| Compound | Method | Remark | Result |
|---|---|---|---|
| P-1 HfZrO4(001) [baddeleyite (001)] on Fm-3m SrSe(100), fit 2 | r²SCAN+rVV10 | - | work of separation 0.683 J/m²; shortest distance across 2.48 Å; interface dipole 0.920 eV |
| TiN(100) (Fm-3m)/DyNiSb(100) (F-43m) junction | r²SCAN+rVV10 | this method failed a lab check: work of separation | work of separation 1.51 J/m² |
| Pnma SrH2(100) on R-3c Al2O3(11-23) | r²SCAN+rVV10 | - | work of separation 1.55 J/m²; shortest distance across 1.61 Å; interface dipole 0.145 eV |
| P63/mmc Hf3Al3C5(0001) on P63/mmc AlTi4N3(0001) | r²SCAN+rVV10 | - | work of separation 3.43 J/m²; shortest distance across 2.67 Å; contact potential -2.04 eV |
| Co2FeSi(100) (Fm-3m)/Al(100) (Fm-3m) junction, coincidence cell 2 | r²SCAN+rVV10 | - | work of separation 5.42 J/m²; shortest distance across 2.48 Å; contact potential 0.0123 eV |
| InGaP2(001) (P-4m2) [zincblende (100)]/ZnSnP2(100) (I-42d) junction, coincidence cell 2 | r²SCAN+rVV10 | - | work of separation 2.35 J/m²; shortest distance across 2.36 Å |
| TiAl(110) (P4/mmm)/BeSe(110) (F-43m) junction | r²SCAN+rVV10 | this method failed a lab check: work of separation | work of separation 0.904 J/m² |
| Zr5P2S4 in bilayer form | r²SCAN+rVV10 | this method failed a lab check: work of separation | work of separation 0.371 J/m² |